Calculated properties

YGaTe2 (R-3m) by HSE06+D3 -> conventional cell volume (hexagonal axes) 349.6 Å³, number of formula units Z 3
MgHgZnS3 (P3m1) by MACE-MPA-0 (machine-learned potential) -> cell volume (Z = 1) 141.0 Å³
PbZn5Se2Te4 (P3m1) by r²SCAN -> cell volume V 346.3 Å³, number of atoms in the cell 12
Ti3NbMo4 (P4/mmm) by mBEEF -> volume of the conventional unit cell (Z = 1) 125.5 Å³
MnTiGeO6 (Pmn2_1) by r2SCAN+U -> unit cell volume (18 atoms) 174.2 Å³
In2Ga3AlN6 (Cm) by SevenNet-l3i5 (machine-learned potential) -> unit-cell volume 308.9 Å³, number of atoms in the cell 24
GeSi5 (Pm) by GFN1-xTB (tight binding) -> unit cell volume 268.3 Å³, number of atoms in the cell 12
Ba2MnVO6 (Pmm2) by CHGNet 0.3.0 (machine-learned potential) -> unit-cell volume 134.8 Å³, number of atoms in the cell 10, volume per atom 13.48 Å³
cotunnite (PbCl2) (Pnma) by LDA -> unit cell volume (12 atoms) 289.8 Å³
AlSbO4 (P2/c) by HSE -> cell volume V (Z = 2) 119.3 Å³, volume per atom 9.940 Å³
Ca4FeO5 (I4/mmm) by r2SCAN+U -> cell volume V 262.4 Å³, number of atoms in the cell 20
NaCaTmF6 (P3) by r²SCAN -> unit-cell volume 105.9 Å³, number of formula units Z 1
YbNi2As2 (I4/mmm) by SevenNet-0 (machine-learned potential) -> unit cell volume 163.7 Å³, number of formula units Z 2
Ti8LiPdZn2 (I4/mmm) by GGA-PBEsol -> conventional cell volume 376.2 Å³, number of formula units Z 2
Rb3NbS2Te2 (Fmm2) by r2SCAN+rVV10 -> unit cell volume (Z = 4) 1202 Å³, volume per atom 37.57 Å³
ordered Zr0.5Ti0.5S2 (P-4m2) by SevenNet-0 (machine-learned potential) (remark: doubtful) -> cell volume V (6 atoms) 115.3 Å³
La3YS6 (C2/m) by r²SCAN -> unit-cell volume 595.0 Å³, number of formula units Z 2
MgHg2WN4 (I-42m) by GGA-PBEsol -> conventional cell volume 236.7 Å³, number of formula units Z 2
MnAuNiIn (P4/nmm) by GGA-PBEsol -> volume of the conventional unit cell 123.8 Å³, number of atoms in the cell 8, volume per atom 15.48 Å³
BaAlSiH (P3m1) by GGA-PBE -> unit-cell volume (Z = 1) 84.39 Å³, volume per atom 21.10 Å³
Bi6TiF22 (P-1) by r²SCAN -> conventional cell volume (Z = 1) 427.2 Å³
rock-salt YN (Fm-3m) by MACE-MPA-0 (machine-learned potential) -> cell volume V 118.8 Å³, number of atoms in the cell 8
Ti3TaNb2Mn3Ru3 (Cmm2) by PET-OMat-S (machine-learned potential) -> volume of the conventional unit cell (Z = 2) 350.1 Å³, volume per atom 14.59 Å³
ScPdNi4 (F-43m) by r2SCAN+rVV10 -> unit-cell volume 298.4 Å³, number of atoms in the cell 24, volume per atom 12.43 Å³